Computed values

When triclinic BiMnO(PO4) in P-1 is calculated with r2SCAN+U, the closest P–O contact distance is 1.53 Å, the closest Bi–O contact distance is 2.10 Å and the closest Mn–O contact distance is 2.10 Å.
We ran DFT (r2SCAN) on the (010) facet of orthorhombic Sc2Mo3Si4 in Pnma (Si termination above Sc) and found that its tensile surface stress τ averaged over in-plane directions is 2.7 N/m.
We ran hybrid DFT (HSE06) on the (010) surface of Zr3TiVN5 in Imm2 (8.9 Å film) (remark: not the ground state) and found that its calculated band-gap energy is 0.00 eV.
We ran DFT (r2SCAN) on Rh2Si in Fm-3m and found that its R(450 nm) is 59 %, its R(550 nm) is 55 %, its R(633 nm) is 64 % and its R(650 nm) is 65 %.
When ZrTiO4 in P1 is calculated with DFT (r2SCAN), the closest Ti–O contact distance is 1.82 Å and the closest Zr–O contact distance is 2.01 Å.
When CsDyCdTe3 in Cmcm is calculated with r2SCAN+rVV10, the volume per atom is 36.8 Å^3/atom.
When hexagonal Ti2CSb in P63/mmc is calculated with DFT (r2SCAN), the a-axis length is 3.241 Å, the lattice parameter c is 13.12 Å, the ρ is 6.384 g/cm^3 and the ⟨d_NN⟩ is 2.343 Å.
When omega-Nb is calculated with PBEsol+DMFT, the maximum PM-phase persistent d-shell moment is 0.102 μ_B, the maximum equal-time d-shell moment is 1.747 μ_B and the quasiparticle mass renormalisation is 1.115.
Experiment gives SrCu2(BO3)2 (I-42m) a C11 of 258 GPa (tetragonal, low temperature). We ran r2SCAN and HSE06 on SrCu2(BO3)2 in I-42m and found that its C11 is 243 GPa, its C12 is 84.2 GPa, its C13 is 38.6 GPa, its C33 is 65.9 GPa, its C44 is 7.2 GPa and its C66 is 94.7 GPa.
When tetragonal Mo4IrRhCo2 in P4/nmm ((2+2) SL) is calculated with DFT (r2SCAN), the enthalpy of formation is -0.03 eV per atom.
When free carriers (electrons) in orthorhombic GeF2 in Pnma is calculated with HSE06+SOC, the Seebeck coefficient at 600 K and a carrier concentration of 1e+18 cm⁻³ is -642 uV/K, the Seebeck coefficient at 600 K and a carrier concentration of 1e+19 cm⁻³ is -444 uV/K, the Seebeck coefficient at 600 K and a carrier concentration of 1e+20 cm⁻³ is -250 uV/K and the Seebeck coefficient at 600 K and a carrier concentration of 1e+21 cm⁻³ is -88 uV/K.
When monoclinic NaCa2ScCl8 in P2/m is calculated with r2SCAN+rVV10, the energy separation between the two highest valence bands is 0.01 eV.
When triclinic C22H16N2 in P-1 is calculated with r2SCAN+rVV10, the mean Bader effective charge Q_B of C is 0.05 e and the mean Bader effective charge Q_B of N is -1.30 e.
We ran r2SCAN+rVV10 on monoclinic In2HfI4Br2 in C2/m and found that its volume per atom is 36.3 Å^3/atom.
When triclinic Ca9Sn3Si4O16I8 in P1 is calculated with hybrid DFT (HSE06), the calculated band-gap energy is 4.41 eV.
When tetragonal Ta4AgSe2 in P-4m2 is calculated with r2SCAN+rVV10, the enthalpy of formation is -0.27 eV per atom.
We ran r2SCAN with HSE06 band edges on F_Se in stannite Cu2CdGeSe4 (remark: further charges may be stable) and found that its (+/-) level relative to the valence band maximum is 0.78 eV and its (+/-) level's depth below the conduction band minimum is 0.07 eV.
We ran DFT (r2SCAN) on monoclinic Y6PN2S3 in C2/m and found that its C11 is 227 GPa, its C12 is 42.6 GPa, its C13 is 52.4 GPa, its C22 is 208 GPa, its C23 is 81.9 GPa and its C33 is 193 GPa.
When Ba2OS in Pmn21 is calculated with DFT (r2SCAN), the refractive index for polarisation parallel to the a-axis is 2.060, the refractive index n_b (E ∥ b) is 2.072 and the refractive index for light polarized along the c axis is 2.070.
When amorphous Ta60Si40 is calculated with DFT (r2SCAN) (remark: a learned potential made the glass; not converged), the Seebeck coefficient (300 K) is -1.8 uV/K.
When Ga in dilute solid solution in FeB-type HfSi in Pnma is calculated with DFT (r2SCAN) (remark: it replaces Si), the ΔH_soln (at solute saturation) is -0.06 eV and the volume difference relative to the pure host is 2.9 Å³ per solute atom.
When trigonal PbGeSi in P-3m1 (-2.4% biaxial strain parallel to (0001)) is calculated with PET-MAD-S 1.6 (machine-learned potential), the volume per atom is 25.7 Å^3/atom.
When rhombohedral CdAlSbSe in R3m is calculated with r2SCAN+rVV10, the bulk modulus B is 55 GPa.
We ran DFT (r2SCAN) on orthorhombic ZrAuSb2 in Amm2 and found that its L* is 78, its CIE 1976 a* coordinate is 0.00, its CIELAB yellow-blue coordinate b* is 4 and its C* (CIELAB color) is 4.